{"formula": "ZnGaF6", "sg": "R-3", "xc": "r²SCAN+SOC", "μ_orb of Zn (spins ∥ [0.54 1 −0.45]) [μ_B]": 0.011, "μ_orb of Zn (spins ∥ [1 −0.29 −0.05]) [μ_B]": 0.012}